First-principles data

Nd(OH)$_2$Cl (neodymium hydroxychloride) (P2$_1$/m) by r²SCAN → electron effective mass 0.96 m_e
Ir1 Ru7 (Fmm2) by r²SCAN → volume 13.6 Å³/atom